DFT results

| Formula | Symmetry | Functional | Volume per atom [Å³/atom] |
|---|---|---|---|
| Ag1 Sn3 | #166 | PET-OMat-S (machine-learned potential) | 26.3 |
| Br4 Cl1 I1 In4 Rb2 | #65 | r2SCAN+SOC | 38.9 |
| Br8 Cs1 In2 Tl1 | #82 | r2SCAN+rVV10 | 37.2 |
| Hg2 Mg2 S5 Zn1 | #8 | PBE0+SOC | 23.2 |